Computed values

When InYN2 in No. 123 is calculated with r²SCAN, the unit cell volume (4 atoms) is 55.12 Å³ and the volume per atom is 13.78 Å³.
When Cs3As in No. 225 is calculated with PBE, the unit cell volume is 729.2 Å³, the number of formula units Z is 4 and the volume per atom is 45.57 Å³.
When TaZrSi2 in No. 26 is calculated with PET-OMAD-S (machine-learned potential), the unit cell volume (8 atoms) is 128.2 Å³ and the volume per atom is 16.03 Å³.
We ran PBE on ordered K0.5Na0.5MgAs in No. 99 and found that its unit cell volume (6 atoms) is 154.0 Å³ and its volume per atom is 25.67 Å³.
When InNi5P in No. 123 is calculated with PET-OMat-S (machine-learned potential), the unit cell volume (7 atoms) is 87.17 Å³ and the volume per atom is 12.45 Å³.
We ran r²SCAN on Al3Ta2Hf2 in No. 191 and found that its unit cell volume is 123.8 Å³ and its number of formula units Z is 1.
When PdW in No. 129 is calculated with SCAN, the unit cell volume (Z = 2) is 60.74 Å³.
When Cd2SnPb3Te6 in No. 156 is calculated with PBEsol, the unit cell volume is 369.8 Å³, the number of atoms in the cell is 12 and the volume per atom is 30.82 Å³.
We ran r²SCAN on Ge3SiTe5 in No. 147 and found that its unit cell volume (54 atoms) is 1610 Å³.
When Sc4GeS3 in No. 139 is calculated with r²SCAN, the unit cell volume is 297.3 Å³ and the number of formula units Z is 2.
When hcp Ir in No. 194 is calculated with PBEsol, the unit cell volume is 28.22 Å³ and the number of atoms in the cell is 2.
We ran r²SCAN on ordered Sn0.5Ge0.5 in No. 38 and found that its unit cell volume is 371.1 Å³ and its number of atoms in the cell is 16.
When AlGa2CuO5 in No. 156 is calculated with BEEF-vdW (remark: doubtful: it relaxed to a cell whose proportions differ from the given one's by over 8%), the unit cell volume (Z = 1) is 104.9 Å³ and the volume per atom is 11.66 Å³.
We ran PBE+D3(BJ) on Pt2SSeTe2 in P3m1 and found that its unit cell volume is 126.7 Å³, its number of atoms in the cell is 6 and its volume per atom is 21.11 Å³.
When tetragonal ZrOS in No. 129 is calculated with LDA, the unit cell volume is 79.49 Å³ and the number of atoms in the cell is 6.
We ran LDA on MgGaBi in F-43m and found that its unit cell volume (12 atoms) is 303.6 Å³.
We ran MACE-MPA-0 (machine-learned potential) on BiAl2O5 in No. 15 and found that its unit cell volume is 363.8 Å³ and its number of atoms in the cell is 32.
When Sn2Cs2Sb2Te in No. 12 is calculated with r²SCAN+rVV10, the unit cell volume (Z = 2) is 611.9 Å³ and the volume per atom is 43.71 Å³.
We ran optB88-vdW on NbTiSr2O6 in No. 123 and found that its unit cell volume is 127.7 Å³, its number of formula units Z is 1 and its volume per atom is 12.77 Å³.
We ran HSE12s on ZnMgSrSi2 in No. 119 and found that its unit cell volume (Z = 2) is 208.9 Å³.
When V2CdO6 in No. 38 is calculated with SOGGA, the unit cell volume is 307.2 Å³ and the number of formula units Z is 2.
When TcFrF8 in No. 129 is calculated with r²SCAN, the unit cell volume is 327.8 Å³ and the number of formula units Z is 2.
When 4H-GaAs in No. 186 is calculated with LDA, the unit cell volume is 175.8 Å³ and the number of formula units Z is 4.
We ran r²SCAN+rVV10 on ordered MgSn0.75Ge0.25N2 in No. 6 and found that its unit cell volume is 211.5 Å³ and its number of atoms in the cell is 16.